First-principles data

Q: What does r2SCAN give for cubic Ba2LaCoO6 in #225 (+2% biaxial strain parallel to (001))?
A: The calculated electronic band gap is 0.00 eV.

Q: What does mBEEF give for tetragonal TaVNbRu in #99 (lattice parameters set to TaVMoRu values)?
A: The density of states within about 0.2 eV of the Fermi energy is 0.637 states/eV per atom and the mean Fermi velocity ⟨vF⟩ is 4.473 10⁵ m/s.